{"formula": "Lu1 O4 Os1", "sg": "P-1", "case": "189Os Mössbauer resonance", "xc": "r2SCAN", "mean isomer shift δ (vs. ¹⁸⁹Ir source) [mm/s]": -0.02}